Simulation summary

crystal, symmetry, theory, remark, result
TiTaW₂, "Imm2, no. 44", r2SCAN meta-GGA, -, cell volume 132.3 Å³; number of atoms in the cell 8
AlIn₅As₆, "Cm, no. 8", PET-OMAD-S (machine-learned potential), -, cell volume 654.7 Å³; number of formula units Z 2
Cs₃Rb₃Te₂Se₄, "P-62m, no. 189", r2SCAN+rVV10, -, cell volume 526.2 Å³; number of atoms in the cell 12
alpha-sodium manganese(III) oxide, -, r2SCAN meta-GGA, not the ground state, cell volume 86.06 Å³; number of atoms in the cell 8; volume per atom 10.76 Å³
Nb3TcSi8, I4/mmm, r2SCAN meta-GGA, -, cell volume 338.4 Å³; number of atoms in the cell 24
In₅P₂As₃, "Cm, no. 8", DFT-LDA, -, cell volume 532.6 Å³; number of formula units Z 2
Mg2ZnO3, Cmcm, PET-OMat-S (machine-learned potential), -, cell volume 277.0 Å³; number of formula units Z 4; volume per atom 11.54 Å³
TiW₂CN₂, "Cm, no. 8", HSE06 hybrid DFT, -, cell volume 118.7 Å³; number of formula units Z 2
HfAlC₂, "P4/mmm, no. 123", PET-OMat-S (machine-learned potential), -, cell volume (4 atoms) 45.83 Å³
Y₂Au₃Al₆, "P-62m, no. 189", r2SCAN meta-GGA, -, cell volume (Z = 1) 216.7 Å³
TlCu₂Br₃, "Cmc2₁, no. 36", r2SCAN+rVV10, -, cell volume 636.2 Å³; number of formula units Z 4
In4(P2S6)3, P21/c, DFT (PBEsol), -, cell volume 1271 Å³; number of atoms in the cell 56
YAg2SnS4, P2/m, r2SCAN meta-GGA, -, cell volume 167.9 Å³; number of atoms in the cell 8
SrAg₆Si₂, "P4/mmm, no. 123", r2SCAN meta-GGA, -, cell volume 170.8 Å³; number of atoms in the cell 9
Os2As2TeSe, P-1, DFT (PBEsol), -, cell volume 226.4 Å³; number of formula units Z 2; volume per atom 18.87 Å³
Zn3As2, R3m, r2SCAN meta-GGA, -, "cell volume (hexagonal axes, Z = 3) 304.2 Å³"
Nb₆FeBi₂, "P-62m, no. 189", r2SCAN meta-GGA, -, cell volume (Z = 1) 170.3 Å³; volume per atom 18.92 Å³
LaBiInGaO₆, "Pc, no. 7", HSE06 hybrid DFT, -, cell volume (Z = 2) 257.6 Å³
Sc₂Fe₄SiGeC₂, "Amm2, no. 38", r2SCAN meta-GGA, -, cell volume 245.0 Å³; number of formula units Z 2
Pt2Sn, I4/mmm, DFT (PBEsol), -, cell volume 114.1 Å³; number of formula units Z 2
MgAg₆Zn₆, "Immm, no. 71", r2SCAN meta-GGA, -, cell volume 420.2 Å³; number of atoms in the cell 26
LaPdCd, "P-62m, no. 189", r2SCAN meta-GGA, -, cell volume 215.2 Å³; number of formula units Z 3
CsCl-type PdMg, "Pm-3m, no. 221", PET-MAD-S 1.6 (machine-learned potential), -, cell volume 31.38 Å³; number of atoms in the cell 2
CdHgZn₂TeSe₃, "Pm, no. 6", DFT (PBEsol), -, cell volume 214.1 Å³; number of formula units Z 1